Simulation summary

According to DFT-r2SCAN, SmCuSn (space group P63mc, No. 186) has a ⟨q_Bader⟩(Sm) of 1.47 e, a ⟨q_Bader⟩(Cu) of -0.57 e and a ⟨q_Bader⟩(Sn) of -0.91 e.
At the DFT-r2SCAN level, LaNb2Ga4 (space group I4/mmm) shows a ⟨q_Bader⟩(La) of 1.36 e, a ⟨q_Bader⟩(Nb) of 0.56 e and a ⟨q_Bader⟩(Ga) of -0.62 e.
According to DFT-r2SCAN, RhZn3 (space group I4/mmm) has a ⟨q_Bader⟩(Rh) of -0.74 e and a ⟨q_Bader⟩(Zn) of 0.25 e.
According to DFT-r2SCAN, Ba3As2P4O16 (space group C2/c, No. 15) has a ⟨q_Bader⟩(Ba) of 1.70 e, a ⟨q_Bader⟩(As) of 1.91 e, a ⟨q_Bader⟩(P) of 3.85 e and a ⟨q_Bader⟩(O) of -1.52 e.
At the DFT-r2SCAN level, Ag2Au4Ga (space group Cmmm, No. 65) shows a ⟨q_Bader⟩(Ag) of 0.24 e, a ⟨q_Bader⟩(Au) of -0.30 e and a ⟨q_Bader⟩(Ga) of 0.74 e.
According to DFT-r2SCAN, Ba2Ca3Al5Si5 (space group P-6m2, No. 187) has a ⟨q_Bader⟩(Ba) of 1.15 e, a ⟨q_Bader⟩(Ca) of 1.36 e, a ⟨q_Bader⟩(Al) of 1.16 e and a ⟨q_Bader⟩(Si) of -2.44 e.
According to r²SCAN+U, CrAsO4 (space group I41md, No. 109) has a ⟨q_Bader⟩(Cr) of 1.93 e, a ⟨q_Bader⟩(As) of 2.86 e and a ⟨q_Bader⟩(O) of -1.20 e.
According to DFT-r2SCAN, Co4AlGe (space group Pmc21, No. 26) has a ⟨q_Bader⟩(Co) of -0.47 e, a ⟨q_Bader⟩(Al) of 1.96 e and a ⟨q_Bader⟩(Ge) of -0.08 e.
According to DFT-r2SCAN, Rh2IrS6 (space group C2/m) has a ⟨q_Bader⟩(Rh) of 0.57 e, a ⟨q_Bader⟩(Ir) of 0.60 e and a ⟨q_Bader⟩(S) of -0.29 e.
At the r²SCAN+rVV10 level, Fe(BC4N4)2·2H2O (space group I-42d, No. 122) shows a ⟨q_Bader⟩(Fe) of 1.62 e, a ⟨q_Bader⟩(B) of 2.13 e, a ⟨q_Bader⟩(C) of 0.60 e, a ⟨q_Bader⟩(O) of -1.28 e, a ⟨q_Bader⟩(N) of -1.34 e and a ⟨q_Bader⟩(H) of 0.65 e.
At the DFT-r2SCAN level, Nb5Pt3 (space group Cmmm, No. 65) shows a ⟨q_Bader⟩(Nb) of 0.82 e and a ⟨q_Bader⟩(Pt) of -1.36 e.
According to r²SCAN+rVV10, C16H14CuO6 (space group P21/c, No. 14) has a ⟨q_Bader⟩(Cu) of 1.28 e, a ⟨q_Bader⟩(H) of 0.15 e, a ⟨q_Bader⟩(C) of 0.24 e and a ⟨q_Bader⟩(O) of -1.21 e.